DFT results

Calculations on ordered Sc0.75Ga0.25N (space group I4/mmm, No. 139) (at 7.5 gigapascals) with r2SCAN yield an a-axis length of 4.420 Å, a c-axis length of 8.753 Å, a D_calc of 5.061 g/cm³, a mean NN distance of 2.179 Å, a minimum first-shell distance around N of 2.156 Å and a longest N bond length in the first coordination shell of 2.220 Å.

Calculations on RbFe(SeO3)(SeO4) (space group R-3m, No. 166) with r2SCAN+U yield a largest spin magnetic moment in an atom-centered sphere of 3.99 Bohr magnetons.

Calculations on Na2LiMnH6 (space group Fm-3m, No. 225) with r2SCAN yield a convex hull distance ΔE_hull of 5 meV/atom, a cohesive energy per atom of 2.34 eV/atom and a D_calc of 2.04 g/cm³.

With HSE06+SOC, we obtain for Ge3Se2S (space group C2/m, No. 12) an undoped Seebeck coefficient at room temperature in the density-of-states scattering model of 260 μV K⁻¹, an undoped Seebeck coefficient at 600 K in the density-of-states scattering model of 174 μV K⁻¹ and an undoped Seebeck coefficient at 900 K in the density-of-states scattering model of 137 μV K⁻¹.

With r2SCAN+rVV10 shifted to the HSE06 gap, we obtain for BaSr2Al2As4 (space group C2/m, No. 12) a long-wavelength index of refraction of 2.91, an ε∞ of 8.47, a n(589 nm) of 3.33, a long-wavelength refractive-index anisotropy of 0.164, an optical birefringence at 589 nm of 0.269 and an E_onset (direct absorption, α = 1/μm) of 1.19 eV.

With band alignment in G0W0 (on r2SCAN's bands), we obtain for the (110) surface of Y3AlO6 (space group Cmc21) an ionisation energy of the most stable surface (G₀W₀) of 6.81 eV and a depth of the G0W0 quasiparticle conduction band edge below the vacuum level of 0.04 eV.

With PBE0, we obtain for the Hf–vacancy complex (Hf_In–v_Ga) in InGaZnO4 (space group P2/m, No. 10) (alloy in an ordered configuration) (remark: Hf_In–v_Ga(+3) can rearrange into a lower defect; the host may rearrange around Hf_In–v_Ga(+3); Hf_In–v_Ga(+2) can rearrange into a lower defect; the host may rearrange around Hf_In–v_Ga(+2); Hf_In–v_Ga can rearrange into a lower defect) a (3+/2+) CTL above the VBM of 0.87 eV.

With HSE06, we obtain for the (10-10) surface of ScAl5N6 (space group P31m) (14.3 Å film) a surface energy per unit area of 2.31 J/m^2.

With r2SCAN, we obtain for Y3Co6Al2 (space group Im-3m, No. 229) a number of electrons per f.u. not assigned to any atom of 0.22.

With r2SCAN, we obtain for La4Y3 (space group Immm, No. 71) a formation energy from the elements of 0.03 eV/atom.

Calculations on MgGeAs2(110) on an AlGaAs2(100) [zincblende (110)] substrate with r2SCAN+rVV10 (remark: not checked against measurements) yield a band offset VBM(film) − VBM(substrate) of -0.07 eV and a band offset CBM(film) − CBM(substrate) of -0.23 eV.

With r2SCAN, we obtain for LaPt2Al2 (space group P4/nmm, No. 129) an average volume per atom of 19.5 Å^3/atom.

With r2SCAN+U+rVV10, we obtain for Fe8O9(OH)6 (space group Pm) a total magnetic moment per atom of 0.00 Bohr magnetons per atom.

Calculations on K2MgH2F2 (space group I4/mmm) with r2SCAN yield a me* of 0.55 mₑ.

With r2SCAN+rVV10, we obtain for Ba2PmPaAs4 (space group P2/m) a m*_DOS (electrons) of 0.48 mₑ, a conduction band effective density of states Nc at room temperature of 8.5e+18 per cm³, an energy difference between the first and second conduction bands of 0.05 eV, a mh* of 0.36 mₑ, a m*_DOS,h of 0.40 mₑ and a 300 K effective density of valence-band states NV of 6.3e+18 per cm³.

With r2SCAN, we obtain for Sc4Ni2InSi4 (space group C2/m, No. 12) an electronic DOS at the Fermi energy of 0.31 per eV per atom.

With r2SCAN, we obtain for KBa2AlO4 (space group Pnma, No. 62) an average surface energy γ_avg of the Wulff particle of 0.57 J/m^2, an area fraction of the dominant facet family in the Wulff shape of 77 %, a degree of flatness of the equilibrium particle shape of 1.1, a crystal elongation from the Wulff construction of 1.01, an ECS sphericity of 0.88 and an E_f of a 5 nm nanoparticle of -2.709 eV/atom.

Calculations on YbZn2 (space group Imma) with r2SCAN yield an average Bader charge of Yb of 1.33 e and an average Bader charge of Zn of -0.66 e.

Calculations on ScHfAu4Si2 (space group Amm2, No. 38) (lattice fixed to that of ScHfPt4Si2) with LDA yield an electronic DOS in a window of about ±0.2 eV centered on the Fermi energy of 0.319 states/eV per atom.

Calculations on Hf3N4 (space group R-3m) with r2SCAN (remark: doubtful: two programs disagree under PBEsol) yield a c-axis length of 25.14 Å.

With r2SCAN, we obtain for Mn2Pd6B (space group P4/mmm, No. 123) a shear modulus of 57 GPa and an elastic modulus of 153 GPa.

Calculations on CaCuScSeS2 (space group Cmcm, No. 63) with r2SCAN yield a m*_DOS (electrons) of 1.2 mₑ, a conduction band effective density of states Nc at room temperature of 3.5e+19 per cm³, an energy difference between the first and second conduction bands of 0.12 eV, a mh* of 0.84 mₑ, a m*_DOS,h of 1.5 mₑ and a 300 K effective density of valence-band states NV of 4.7e+19 per cm³.

With r2SCAN, we obtain for FeNi6Pd (space group P-6m2) a plasma frequency ωp of 5.79 eV, a vF,rms of 3.38 ×10⁵ m/s, a ρ0 × λ of 7.25 ×10⁻¹⁶ Ω m², an ωp,min of 5.65 eV, a largest principal plasma frequency of 6.07 eV and a product of bulk resistivity and mean free path (ρ0λ) along the optimal axis of 5.39 ×10⁻¹⁶ Ω m².

With r2SCAN+rVV10, we obtain for C8H6ClNO (space group P21/c) a 2p orbital population per N atom (occupied states) of 3.7, a centroid of the occupied N 2p PDOS (E_VBM = 0) of -6.48 eV, a 3p orbital population per Cl atom (occupied states) of 5.1 and a centroid of the occupied Cl 3p PDOS (E_VBM = 0) of -3.66 eV.